Calculated properties

Formula	Space group	System	Theory	Result
Ag₃TaTe₂Se₂	Cmm2	T = 300 K	r2SCAN+rVV10	κL,a 1.6 W/(m K); κph ∥ b 1.8 W/(m K); lattice thermal conductivity along the c axis 1.6 W/(m K)
ordered Sr₀.₅Ca₁.₅Ge	Pmc2₁	T = 300 K	DFT (r2SCAN)	phonon thermal conductivity (κph) 1.3 W/(m K); lattice thermal conductivity κ_pure of isotopically pure material 1.3 W/(m K); phonon thermal conductivity κph in grains of size 100 nm 1.1 W/(m K); thermal diffusivity α (lattice only) 0.97 mm²/s; volumetric specific heat at constant volume 1.36 MJ/(m³ K); heat-capacity-weighted anharmonic phonon linewidth as a percentage of frequency 2.0